{"formula": "tungsten disilicide", "sg": "C222", "case": "temperature: 600, bands: hse06, doping: 20", "xc": "Boltzmann transport with scattering in proportion to the density of states (r²SCAN's bands fitted to HSE06's, with spin-orbit coupling)", "Seebeck coefficient at 600 K and an electron concentration of 10²⁰ cm⁻³ with a scattering rate proportional to the density of states [μV K⁻¹]": -40, "p-type Seebeck coefficient S (10²⁰ cm⁻³, 600 K, DOS-proportional scattering) [μV K⁻¹]": -14}